First-principles data

K₂Zn₃(SeO₃)₄ in C2/c was studied in DFT (r2SCAN), where its shear modulus equals 12.8 GPa, its Young's modulus equals 33.7 GPa, its Poisson ratio equals 0.32, its density equals 3.83 g/cm³, its hydrostatic bulk modulus equals 30.7 GPa and its universal anisotropy index equals 1.9. As measured, it has a density of 3.89 g/cm³ (calculated from X-ray cell).

K2NaAl3Sn15 in P1 was studied in r2SCAN+rVV10, where its shear modulus equals 22 GPa and its Young's modulus equals 56 GPa.

Ta3Mo2B6 in Cmmm was studied in DFT (r2SCAN), where its shear modulus equals 207 GPa, its Young's modulus equals 509 GPa, its Poisson ratio equals 0.23, its density equals 11.7 g/cm³, its hydrostatic bulk modulus equals 314 GPa and its universal anisotropy index equals 0.18.

Y₂Fe₂O₇ in Fd3̄m was studied in r2SCAN+U, where its shear modulus equals 71.0 GPa, its Young's modulus equals 189 GPa, its Poisson ratio equals 0.33, its density equals 5.30 g/cm³, its hydrostatic bulk modulus equals 187 GPa and its universal anisotropy index equals 0.29.